Calculated properties

Task: estimate the DFT-r2SCAN result for Sc2PtGa3 (space group P3m1).
Answer: ρλ along the worst axis 27.9 ×10⁻¹⁶ Ω m²

Task: estimate the DFT-r2SCAN result for V2CrPt9 (space group P4/mmm).
Answer: ρλ along the worst axis 16.6 ×10⁻¹⁶ Ω m² and current spin polarisation P 17 %

Task: estimate the DFT-r2SCAN result for Y3CoRh (space group P2_1/m).
Answer: ρλ along the worst axis 38.6 ×10⁻¹⁶ Ω m²

Task: estimate the DFT-r2SCAN result for Ti2VPt (space group Ama2).
Answer: ρλ along the worst axis 26.0 ×10⁻¹⁶ Ω m²

Q: What does DFT-r2SCAN give for Fe2CoPt6 (space group Fmmm)?
A: The ρλ along the worst axis is 14.5 ×10⁻¹⁶ Ω m² and the current spin polarisation P is 40 %.

Q: What does r2SCAN+U give for CoPtCrO6 (space group C2/c)?
A: The ρλ along the worst axis is 99.0 ×10⁻¹⁶ Ω m² and the current spin polarisation P is -100 %.

Q: What does DFT-r2SCAN give for Ca2Ni4InSi3 (space group P-4m2)?
A: The ρλ along the worst axis is 17.7 ×10⁻¹⁶ Ω m².

Q: What does DFT-r2SCAN give for Mn5GeSi2 (space group Amm2)?
A: The ρλ along the worst axis is 29.3 ×10⁻¹⁶ Ω m² and the current spin polarisation P is 67 %.

Q: What does DFT-r2SCAN give for Pd5Cd (space group Cmmm)?
A: The ρλ along the worst axis is 13.4 ×10⁻¹⁶ Ω m².

Q: What does DFT-r2SCAN give for YbCuGe (space group P6_3/mmc)?
A: The ρλ along the worst axis is 17.0 ×10⁻¹⁶ Ω m².

Task: estimate the DFT-r2SCAN result for CePtH (space group Cmcm).
Answer: ρλ along the worst axis 25.2 ×10⁻¹⁶ Ω m² and current spin polarisation P -28 %

Q: What does DFT-r2SCAN give for Ca2MgAg5 (space group I4/mmm)?
A: The ρλ along the worst axis is 14.6 ×10⁻¹⁶ Ω m².